Pd$_{2}$N$_{2}$F$_{3}$ (space group C2/m, #12); r2SCAN+rVV10; C46: -0.9 GPa
LiY$_{6}$In$_{5}$ (space group Cmmm, #65); r²SCAN; width of the hyperbolic frequency range: 0.00 eV; average interband ε₂ between 800 and 2500 nm: 27
Ti$_{2}$CrPt(001) slab (space group P4/mmm, #123), outermost layer a half-occupied layer of Pt, subsurface Ti; r²SCAN; μ$_{loc}$ (topmost Ti atoms): 0.44 μB; μ$_{loc}$ (topmost Cr atoms): 1.33 μB
Cd$_{3}$Zn$_{2}$S$_{4}$Se (space group R3m, #160); MACE-MPA-0 (machine-learned potential); enthalpy of formation: -0.67 eV atom⁻¹
rhombohedral LaFeO$_{3}$ (space group R$\bar{3}$c, #167), -2% [11$\bar{2}$0] uniaxial strain; r²SCAN; lattice constant a: 5.608 Å; unit-cell edge length c: 13.52 Å; density: 6.657 g/cm3; average nearest-neighbor distance ⟨d$_{NN}$⟩: 2.079 Å; minimum distance from La to its nearest neighbors: 2.394 Å; largest La–ligand distance in the first coordination shell: 2.915 Å; vs measured: unstrained LaFeO3 (perovskite, Pnma): density = 6.631 g/cm³ (from unit-cell volume)
MgNiO2 (space group R-3m); r2SCAN+U; vibrational free energy at 50 K: 68 meV per atom; vibrational free energy at 100 K: 67 meV per atom; vibrational free energy at 200 K: 61 meV per atom; vibrational free energy at 298 K: 48 meV per atom; vibrational free energy at 600 K: -27 meV per atom; vibrational free energy at 1000 K: -183 meV per atom
ordered Sn$_{0.5}$Ge$_{0.5}$Se$_{2}$ (space group C2, #5), -1% [100] uniaxial strain; PET-OMat-S (machine-learned potential); wavenumber of the lowest-lying optical phonon at the Brillouin zone centre (negative if imaginary): 41.89 1/cm
CaCu2O3 (space group Pmmn), -0.5% biaxial strain in the (001) plane; MACE-MPA-0 (machine-learned potential); atomic volume: 12.8 Å³ per atom
RbAu(SO$_{4}$)$_{2}$ (space group P$\bar{1}$, #2); r²SCAN; incompressibility: 23 GPa
Cu2CdSnTe4 (space group I-42m); BEEF-vdW; calculated maximum gap around the Fermi energy: 0.472 eV; calculated E$_{LUMO}$ − E$_{HOMO}$: 0.000 eV
Fe$_{2}$VCl$_{8}$ (space group C2/m, #12); r2SCAN+U+rVV10; electric field gradient V$_{zz}$ at Fe: -2.76 ×10²¹ V/m²; η$_{Q}$(Fe): 0.04; electric field gradient V$_{zz}$ at V: 1.61 ×10²¹ V/m²; η$_{Q}$(V): 0.54; modulus of the vanadium nuclear quadrupole coupling e²Qq/h: 2.02 MHz; highest zero-field quadrupole resonance frequency of the V nuclei: 0.420 MHz
NbPd$_{14}$Zn (space group P4/mmm, #123), indium substituting for palladium (site 1 of 5), 1 out of 28; r²SCAN; lattice constant a: 5.566 Å; unit-cell edge length c: 7.774 Å; average distance from the dopant site to its 12 nearest neighbors: 2.808 Å; volume change per atom: 0.753 %
C$_{16}$H$_{14}$Cl$_{3}$N$_{3}$O (space group P$\bar{1}$, #2); r2SCAN+rVV10; hole mass m$_{h}$ at 11 degrees from [01$\bar{1}$]: 1.8 m_0; hole mass m$_{h}$ at 19 degrees from [111]: 11 m_0; hole mass m$_{h}$ at 17 degrees from [1$\bar{1}$$\bar{1}$]: 48 m_0
TaPdCu (space group P$\bar{6}$m2, #187); LDA; DOS within ~0.2 eV of E$_{F}$: 0.662 states/eV per atom; average electron speed at the Fermi level: 4.852 10⁵ m/s
TmNi2B2C (space group I4/mmm); r²SCAN; rigidity modulus: 83.5 GPa; Young modulus: 220 GPa; Poisson's ratio: 0.32; density: 8.44 g/cm3; bulk modulus B: 202 GPa; universal anisotropy factor A$_{U}$: 0.58
NiRh4In5 (space group P4/mmm); r²SCAN; electric field gradient V$_{zz}$ at Ni: -1.41 ×10²¹ V/m²; η$_{Q}$(Ni): 0.00; modulus of the nickel nuclear quadrupole coupling e²Qq/h: 5.54 MHz; highest zero-field quadrupole resonance frequency of the Ni nuclei: 2.77 MHz
Na$_{2}$V$_{6}$O$_{15}$ (space group P2$_{1}$/m, #11); r2SCAN+U; density: 3.64 g/cm3; energy relative to competing phases: 15 meV per atom; electronic DOS g(E$_{F}$): 0.13 per eV per atom
hexagonal SrNiO$_{3}$ (space group P6$_{3}$/mmc, #194); r2SCAN+U; m$_{h}$* (ab plane): 1.7 m_0; m$_{h}$* along c: 2.8 m_0
Al$_{0.37}$Si$_{0.36}$B$_{0.27}$O$_{1.68}$ glass; r2SCAN+rVV10 (remark: a learned potential made the glass); density: 2.310 g/cm3; Young modulus: 67.673 GPa; mean number of nearest neighbours around a cation: 3.831; bond length (mean): 1.629 Å; energy of formation: -2.903 eV atom⁻¹
1T-PtS$_{2}$; BEEF-vdW, with its ensemble's spread; enthalpy of formation: -0.32 eV atom⁻¹; vs measured: formation enthalpy = -108.8 kJ/mol
CuMgF5 (space group P21/c); r²SCAN; electron DOS mass m$_{de}$: 12 m_0; conduction-band effective DOS at 300 K: 9.8e+20 cm^-3; energy distance to the next-lowest conduction band with the same spin orientation: 0.00 eV; effective mass (holes): 30 m_0; hole DOS effective mass: 28 m_0; effective valence band density of states (300 K): 3.8e+21 cm^-3
C$_{15}$H$_{17}$CuN$_{5}$O (space group P2$_{1}$, #4); r2SCAN+rVV10; atomic volume: 8.9 Å³ per atom
Ba$_{2}$CaSn$_{6}$ (space group P$\bar{3}$m1, #164); r²SCAN; 5d-projected local density of states at the Fermi level per eV per barium atom: 0.40; 3d-projected local density of states at the Fermi level per eV per calcium atom: 0.28; 5s-projected local density of states at the Fermi level per eV per tin atom: 0.055; 5p-projected local density of states at the Fermi level per eV per tin atom: 0.48
Cd$_{4}$SiS$_{6}$ (space group Cc, #9); HSE06; calculated smallest direct band-gap energy E$_{g}$,dir: 2.55 eV; calculated band gap with SOC: 2.55 eV; vs measured: band gap = 2.75 eV (monoclinic)